First-principles data

Ba$_3$Zr$_3$O$_6$N$_2$ (#12)
functional: r²SCAN+rVV10
unit cell volume: 868.0 Å³
number of formula units Z: 4

Mg$_{24}$Ti$_5$RuN$_{24}$ (#1)
functional: r²SCANh
unit cell volume (54 atoms): 636.1 Å³

Cs$_2$SnF$_4$ (#59)
functional: r²SCAN
unit cell volume: 387.9 Å³
number of formula units Z: 2
volume per atom: 27.71 Å³

Ba$_3$GaAlSn$_2$ (#44)
functional: HISS+SOC
unit cell volume (Z = 2): 494.2 Å³
volume per atom: 35.30 Å³

sinoite (Si$_2$N$_2$O)
functional: MS-PBEl
unit cell volume (Z = 4): 241.7 Å³
volume per atom: 12.08 Å³

Zr$_2$RuCo$_3$ (#166)
functional: SCAN+rVV10
remark: doubtful: the cells may be in different spin or electronic states, so their differences needn't come from the stated change
unit cell volume (hexagonal axes): 250.9 Å³
number of atoms in the cell: 18

garnet-type Na$_{1.5}$Li$_{1.5}$CrF$_6$
functional: r²SCAN+U
unit cell volume (160 atoms): 1835 Å³
volume per atom: 11.47 Å³

AgZnCl$_3$ (#36)
functional: vdW-DF2
unit cell volume: 530.8 Å³
number of atoms in the cell: 20